[r2SCAN+U] Sr₂CrVO₆ (strontium chromium vanadium oxide) in Fm3̄m, no. 225, at 300 K: cubic anharmonic force as a percentage of the harmonic force at classical thermal displacements = 15, percentage of the inverse lifetime of heat-carrying phonons due to four-phonon collisions = 13, percentage contribution of tunneling to thermal conductivity = 6
[r²SCAN] Ru3Sn7 in Im-3m: volume-normalized absorption cross section of a small nanosphere in water (400–700 nm) = 9.1 μm²/μm³, volume-normalized absorption cross section of a small nanosphere in water (700–1350 nm) = 7.3 μm²/μm³
[r2SCAN+rVV10 with HSE06 band edges] As1 La1 Se1 Sr1 in R3m, no. 160, lanthanum-on-strontium antisite defect: (+1/0) donor level above the valence band = 1.35 eV, donor ionization energy (+1/0) = 0.02 eV
[r2SCAN+rVV10] Br4 I1 In1 in C2/c, no. 15: distance to the convex hull = 56 meV/atom, cohesive energy Ec = 2.31 eV/atom, mass density = 3.93 g/cc, energy of formation including the spin-orbit interaction = -0.639 eV/atom
[HSE06] In1 Sb2 Se1 in C2/m, no. 12: computed Eg^dir = 0.82 eV, computed E_gap with SO coupling = 0.17 eV, computed lowest direct energy gap with spin–orbit effects = 0.75 eV
[PET-MAD-S 1.6 (machine-learned potential)] LuBiO₄ (lutetium bismuth oxide) in P2₁/c, no. 14, +0.5% uniaxial strain along [001]: mean atomic volume = 13.1 Å3/atom
[r²SCAN] CeNi₂Al₅ intermetallic in Immm, no. 71: volume-normalized absorption cross section of a small nanosphere in water (400–700 nm) = 13 μm²/μm³, volume-normalized absorption cross section of a small nanosphere in water (700–1350 nm) = 5.5 μm²/μm³
[r2SCAN+rVV10] RbSmSe₂(101̄4) on AlSb(110): W_sep = 0.535 J m-2, shortest film–substrate distance = 2.45 Å, potential step due to the interface dipole = -1.30 eV
[r2SCAN+D4] platinum diphosphide (PtP₂) in R3̄m, no. 166, (101̄4) slab: work function φ = 5.07 eV
[r²SCAN] Co₈Rh₂Pt intermetallic in C2/m, no. 12: per-atom electron population of the occupied Co(3d) states = 7.7, occupied Co 3d band center relative to the Fermi level = -2.92 eV, per-atom electron population of the occupied Rh(4d) states = 8.4, occupied Rh 4d band center relative to the Fermi level = -3.16 eV, per-atom electron population of the occupied Pt(5d) states = 9.1, occupied Pt 5d band center relative to the Fermi level = -4.22 eV
[r2SCAN with HSE06 band edges] alpha-alumina, phosphorus atom occupying an aluminum lattice site (remark: further charges may be stable): (-2/-4) transition level above the valence band = 7.38 eV, (-2/-4) transition level below the conduction band = 0.72 eV
[HSE06] berlinite (aluminum phosphate), native oxygen interstitial: (+1/0) donor level above the valence band = 1.34 eV, donor ionization energy (+1/0) = 6.37 eV, acceptor ionization energy (0/-1) = 4.06 eV, (0/-1) acceptor level below the conduction band = 3.65 eV, (-1/-2) double acceptor level above the valence band = 4.17 eV, (-1/-2) double acceptor level below the conduction band = 3.54 eV
[r²SCAN] Cu₂MnCr₃S₈ (copper manganese chromium sulfide) in Pmna, no. 53: net spin moment = 0.79 Bohr magnetons per atom
[HSE06] Rb3Tl3MnCl8 in R-3m: computed bandgap = 4.80 eV
[r²SCAN] Fr₃Hg₂F₉ (francium mercury fluoride) in P3̄m1, no. 164: mean atomic volume = 21.3 Å3/atom
[r²SCAN] Li₃Pa₃ZrSe₈ (lithium protactinium zirconium selenide) in R3̄m, no. 166: zz component of the Li electric-field-gradient tensor in its principal axis system = -0.01 ×10²¹ V/m², zz component of the Zr electric-field-gradient tensor in its principal axis system = -0.80 ×10²¹ V/m², EFG asymmetry parameter η at the Zr site = 0.00, Zr quadrupolar coupling constant CQ (absolute value) = 3.40 MHz, highest-frequency Zr NQR line = 1.02 MHz